Calculated properties

Calculations on Ti2GaN (space group P63/mmc, #194) (element: Ga) with r2SCAN meta-GGA yield a principal component of the electric field gradient at the gallium nucleus of -14.62 10²¹ V/m², an EFG asymmetry parameter η at Ga of 0.00, a ⁶⁹Ga quadrupole coupling constant of 60.46 MHz and a ⁶⁹Ga NQR frequency of 30.23 MHz.